DFT results

| Formula | Symmetry | Method | Conduction-band density-of-states effective mass [m0] | Effective density of states in the conduction band at 300 K [cm^-3] | Energy separation to the next conduction band [eV] | Valence-band hole effective mass [m0] | Density-of-states mass m_d* for holes [m0] | Valence band effective density of states N_v at 300 K [cm^-3] |
|---|---|---|---|---|---|---|---|---|
| RbTlB2Br8 | R-3 | r2SCAN+rVV10 | 2.5 | 9.9e+19 | 0.13 | 4.3 | 7.3 | 5e+20 |